formula  space group  functional  remark  net moment per formula unit [μB]
Cl2Cu  No. 164  PBE+D3(BJ)  another spin order may be lower  1.00
AlMn4Ni3  No. 44  r²SCAN  -  8.39
FeNi4Pd2  No. 12  PBEsol  another spin order may be lower  6.02
Li2S3U  No. 12  HSE06  -  2.00
BLiS4  No. 15  r²SCAN  -  0.00
GaLi2O4V  No. 119  r²SCAN  -  2.0
Al2Ho3  No. 136  PBE  4f moments left out  0.00
Se2Te4V3  No. 156  rVV10  other calculations of this phase find no net moment  2.96